Computed values

In3Al2B3P8 [P222] / PET-OMAD-S+D3(BJ) (machine-learned potential) / unit cell volume (Z = 1) 285.1 Å³ / volume per atom 17.82 Å³
La5Si3O [P63/mcm] / DFT (r2SCAN) / unit cell volume (Z = 2) 466.4 Å³
Cs2NaGaAs2 [Ibam] / r2SCAN+rVV10 / unit cell volume (24 atoms) 736.3 Å³
Sr2RhGa [R3m] / vdW-DF-cx / unit cell volume (hexagonal axes) 375.8 Å³ / number of atoms in the cell 12 / volume per atom 31.32 Å³
Sn3Te [P4/mmm] / SevenNet-0 (machine-learned potential) / unit cell volume (Z = 1) 125.2 Å³
PdAuAgSn2 [P3m1] / SCAN+rVV10 / unit cell volume (Z = 1) 100.6 Å³ / volume per atom 20.12 Å³
WMoTe4 [Pmmn] / r2SCAN+rVV10 / unit cell volume 308.3 Å³ / number of formula units Z 2
Cu2VO3 [C2/m] / r2SCAN+U / unit cell volume 269.5 Å³ / number of atoms in the cell 24
RuAl3 [P42/mnm] / DFT (r2SCAN) / unit cell volume 276.2 Å³ / number of formula units Z 4 / volume per atom 17.26 Å³
Ti2Mo2N3 [I4/mmm] / OFR2 / unit cell volume 148.7 Å³ / number of formula units Z 2 / volume per atom 10.62 Å³
WAl [P4/nmm] / DFT (PBE) / unit cell volume (Z = 2) 62.40 Å³ / volume per atom 15.60 Å³
Na2PdAs2 [Cmcm] / DFT (PBE) / unit cell volume 466.8 Å³ / number of atoms in the cell 20
Pd2Cd [P-1] / r2SCAN+D3(BJ) / unit cell volume 95.51 Å³ / number of formula units Z 2 / volume per atom 15.92 Å³
TaCo3 [I4/mmm] / MACE-MPA-0 (machine-learned potential) / unit cell volume (Z = 4) 196.7 Å³ / volume per atom 12.29 Å³
HfTaF6 [Fm-3m] / DFT (PBEsol) (remark: doubtful: a missing or small moment may come from starting with too little spin, or none) / unit cell volume (Z = 4) 557.7 Å³ / volume per atom 17.43 Å³
La5Ag2Zn [I4/mcm] / DFT (r2SCAN) / unit cell volume 941.1 Å³ / number of formula units Z 4
Pd6Pt9P2 [R-3] / DFT (r2SCAN) / unit cell volume (hexagonal axes) 779.8 Å³ / number of formula units Z 3 / volume per atom 15.29 Å³
In2Al2AsPSb2 [Pmm2] / PET-MAD-S 1.6 (machine-learned potential) / unit cell volume (8 atoms) 223.7 Å³ / volume per atom 27.96 Å³
Cd2Si2AsP3 [C2] / DFT (r2SCAN) / unit cell volume 350.1 Å³ / number of formula units Z 2
RuNbO5 [P4/nmm] / r2SCAN+rVV10 / unit cell volume (Z = 2) 189.7 Å³ / volume per atom 13.55 Å³
Hf2TiWC4 [C2/m] / DFT (PBEsol) / unit cell volume (16 atoms) 176.8 Å³
NaLiMn2Se4 [Pm] / MACE-MPA-0 (machine-learned potential) / unit cell volume 192.3 Å³ / number of formula units Z 1
SrAuCuSi2 [I-4m2] / DFT (PBEsol) / unit cell volume (10 atoms) 181.2 Å³
B2 IrGa / DFT (r2SCAN) / unit cell volume 27.78 Å³ / number of formula units Z 1